Calculated properties

PBEsol+DMFT at 600 K gives trigonal SmCrTeO6 (P-31c) (remark: 4f levels left out) a spectral weight on magnetic ions normalised to the total at the poorer edge of the DMFT energy gap, assigned 0 if there is no gap or a broad band sets it of 69 %.
PBEsol+DMFT at 600 K with a fixed double counting predicts that triclinic AlV3S6 (P-1) (double counting: fixed, bands: pbesol, kelvin: 600) has a spectral weight on magnetic ions normalised to the total at the poorer edge of the DMFT energy gap, assigned 0 if there is no gap or a broad band sets it of 0.00 %.
r2SCAN+DMFT at 300 K with a fixed double counting gives CuAl2-type Fe2B (double counting: fixed, bands: r2scan, kelvin: 300) a spectral weight on magnetic ions normalised to the total at the poorer edge of the DMFT energy gap, assigned 0 if there is no gap or a broad band sets it of 0.00 %.
r2SCAN+DMFT at 600 K with a fixed double counting predicts that tetragonal ThTc2Si2 (I4/mmm) has a spectral weight on magnetic ions normalised to the total at the poorer edge of the DMFT energy gap, assigned 0 if there is no gap or a broad band sets it of 0.00 %.
PBEsol+DMFT at 600 K with a fixed double counting gives NbMo (Pm-3m) (double counting: fixed, kelvin: 600) a spectral weight on magnetic ions normalised to the total at the poorer edge of the DMFT energy gap, assigned 0 if there is no gap or a broad band sets it of 0.00 %.
PBEsol+DMFT at 600 K with a fixed double counting gives cubic LiCo2Ge (Fm-3m) (double counting: fixed, bands: pbesol, kelvin: 600) a spectral weight on magnetic ions normalised to the total at the poorer edge of the DMFT energy gap, assigned 0 if there is no gap or a broad band sets it of 0.00 %.
r2SCAN+DMFT at 600 K with a fixed double counting gives tetragonal Ca2LuY2Co5C5 (P42/mmc) (double counting: fixed, bands: r2scan, kelvin: 600) a spectral weight on magnetic ions normalised to the total at the poorer edge of the DMFT energy gap, assigned 0 if there is no gap or a broad band sets it of 0.00 %.
PBEsol+DMFT at 600 K with a fixed double counting predicts that orthorhombic CrB (Pnma) (double counting: fixed, bands: pbesol, kelvin: 600) has a spectral weight on magnetic ions normalised to the total at the poorer edge of the DMFT energy gap, assigned 0 if there is no gap or a broad band sets it of 0.00 %.
r2SCAN+DMFT at 600 K with J = 0.5 eV and a fixed double counting predicts that orthorhombic Nb4Fe2Ge (Cmmm) (j: 0.5, double counting: fixed, bands: r2scan, kelvin: 600) has a spectral weight on magnetic ions normalised to the total at the poorer edge of the DMFT energy gap, assigned 0 if there is no gap or a broad band sets it of 0.00 %.